Simulation summary

DFT (PBEsol) gives Zn2Hg2CdTe5 (space group #44) a unit-cell volume of 634.0 Å³ and a number of formula units Z of 2. HSE06 hybrid DFT predicts that Sr2PN (space group #8) has a volume of the conventional unit cell (Z = 4) of 429.4 Å³ and a volume per atom of 26.84 Å³. DFT (PBEsol) predicts that IrB (space group P-6m2) has a unit cell volume (2 atoms) of 21.27 Å³. BLYP predicts that elpasolite BiNaCs2Cl6 has a conventional cell volume of 1429 Å³, a number of formula units Z of 4 and a volume per atom of 35.73 Å³. r²SCAN+rVV10 predicts that SnPd3RhTe (space group #31) has a unit cell volume of 208.6 Å³ and a number of atoms in the cell of 12. r2SCAN meta-GGA predicts that CrP2 (space group #36) has a volume of the unit cell (Z = 4) of 153.5 Å³. PET-OMAD-S (machine-learned potential) gives Zn3Hg2MgTe6 (space group #25) a unit cell volume (Z = 1) of 371.7 Å³. r²SCAN+rVV10 gives USr2Li3Se6 (space group #12) a unit cell volume of 606.2 Å³ and a number of formula units Z of 2. DFT (PBEsol) gives Pd2LaBaSb2 (space group #164) a cell volume of 161.1 Å³ and a number of formula units Z of 1. DFT (PBEsol) predicts that B2Al2PSb2As (space group C2) has a volume of the unit cell (Z = 2) of 314.4 Å³. CHGNet 0.3.0 (machine-learned potential) gives CuAgCl6 (space group #148) a unit cell volume (hexagonal axes) of 543.8 Å³ and a number of atoms in the cell of 24. r2SCAN meta-GGA gives BaCa2SeO6 (space group R-3) a volume of the conventional unit cell (hexagonal axes) of 427.0 Å³ and a number of atoms in the cell of 30.